DFT results

crystal	space group	functional	result	experimental value
orthorhombic Br5 I1 Mo1 Y1	F222, no. 22	r2SCAN+rVV10	density ρ 3.46 g/cm^3; decomposition energy (negative if stable) 61 meV per atom; cohesive energy 3.72 eV/atom	-
tetragonal Ni4 P2 Y1	P4_2/mnm, no. 136	r2SCAN+rVV10	density ρ 7.25 g/cm^3; cohesive energy 5.31 eV/atom; DOS at the Fermi level 0.71 per eV per atom	-
monoclinic B1 Mg1 O4 Sc1	Cm, no. 8	PBE	density ρ 3.27 g/cm^3; decomposition energy (negative if stable) 13 meV per atom; cohesive energy 6.42 eV/atom	B1 Mg1 O4 Sc1 (warwickite, Pnma): density 3.325 g/cm³ (X-ray diffraction)
(C6O2Cl4)(Cl2)	P21/c	r2SCAN+D4	density ρ 2.06 g/cm^3; decomposition energy (negative if stable) 221 meV per atom	-